r2SCAN meta-GGA predicts that CaZn2(PO4)2 [P-1] has a S_vib at 50 K of 18 J/(mol K), a S_vib at 100 K of 66 J/(mol K), a S_vib at 200 K of 161 J/(mol K), a S_vib at 298 K of 239 J/(mol K), a S_vib at 600 K of 417 J/(mol K) and a S_vib at 1000 K of 569 J/(mol K).

PBEsol+DMFT predicts that a (11-20)-oriented surface of C1 Rh1 V2 [P63/mmc, No. 194] (4.2 Å film) has a Sommerfeld coefficient γ of 11.524 mJ/(mol K²).

r2SCAN meta-GGA gives Rh5GaAl4 [P4/mmm] an E_hull of 0.0 meV atom⁻¹, an atomization energy per atom of 5.52 eV per atom, a total DOS at the Fermi energy of 0.21 per eV per atom, a γ_band of 5.0 mJ/(mol K²) and a density of 8.67 g cm⁻³.

PBEsol+DMFT predicts that Ga1 Ni1 Sc1 [P-62m, No. 189] has a Sommerfeld coefficient γ of 6.819 mJ/(mol K²).

PBEsol+DMFT predicts that Nb1 O6 Ti2 [P312, No. 149] has a Sommerfeld coefficient γ of 28.197 mJ/(mol K²).

r2SCAN meta-GGA predicts that Mg2 Pd3 Zr1 [P4/mmm, No. 123] has an E_hull of 21 meV atom⁻¹, an atomization energy per atom of 4.25 eV per atom, a total DOS at the Fermi energy of 0.45 per eV per atom, a γ_band of 6.36 mJ/(mol K²) and a density of 7.67 g cm⁻³.

r2SCAN meta-GGA predicts that C15 TaCo2 has an E_hull of 34 meV atom⁻¹, an atomization energy per atom of 5.91 eV per atom, a total DOS at the Fermi energy of 0.68 per eV per atom, a γ_band of 4.83 mJ/(mol K²), a density of 12.89 g cm⁻³ and a formation energy with SOC of -0.107 eV per atom. Measurements on TaCo2 (α, MgZn2 type, P63/mmc) find a density of 12.73 g/cm³ (X-ray density, X-ray diffraction).

PBEsol+DMFT predicts that Os4IrCoSi2 [P-4m2] (on the lattice of Mo4IrCoSi2) has a Sommerfeld coefficient γ of 51.856 mJ/(mol K²).